First-principles data

Formula; Symmetry; System; Functional; Cubic anharmonic force as a percentage of the harmonic force at classical thermal displacements; 4ph percentage of the scattering rate of heat-carrying modes; Percentage contribution of tunneling to thermal conductivity
TiGd2O5; Pnma; at 300 K; r²SCAN; 15; 8; 27
Nb2CrBa3O9; P-3m1; at 300 K; r2SCAN+U; 14; 3; 5
InSn2Se4; I-42d; at 300 K; r2SCAN+rVV10; 24; 8; 27
Ba2NiTe4O10Cl2; P-1; at 600 K; r2SCAN+U; 22; 16; 39
KTbGeS4; P21; at 300 K; r2SCAN+rVV10; 18; 11; 11
SrLiBO3; P21/c; at 300 K; r²SCAN; 15; 8; 10
GaMgF5; P212121; at 600 K; r²SCAN; 26; 13; 36
Mn2ZrGe4O12; P4/nbm; at 600 K; r2SCAN+U; 20; 11; 35
V2OF4; C2/c; at 300 K; r2SCAN+U; 18; 5; 5
SnMg2SiP4; I-4; at 300 K; r²SCAN; 17; 6; 1